With self-consistent phonons (a learned potential corrected by r2SCAN+rVV10, on DFT's structure as the potential relaxed it when warm), we obtain for hexagonal Pd2Au3In3 in P-62m (temperature: 300) a vibrational entropy at 300 K by SCPH in a potential corrected to r2SCAN of 365.6 J/(mol K), a temperature above which the structure is dynamically stable by SCPH with a machine-learning potential corrected to r2SCAN of 0.0 K and an anharmonicity measure σ^A at 300 K without zero-point motion (SCPH, r2SCAN-corrected potential) of 0.33. Calculations on orthorhombic CsTlP2S6 in Imm2 (temperature: 300) with self-consistent phonons (a learned potential corrected by r2SCAN, on DFT's structure as the potential relaxed it when warm) yield a vibrational entropy at 300 K by SCPH in a potential corrected to r2SCAN of 361 J/(mol K), a temperature above which the structure is dynamically stable by SCPH with a machine-learning potential corrected to r2SCAN of 0.0 K and an anharmonicity measure σ^A at 300 K without zero-point motion (SCPH, r2SCAN-corrected potential) of 0.26.